[r2SCAN+U] SnCr2CdO6 [R3, rhombohedral]: formation energy = -2.00 eV per atom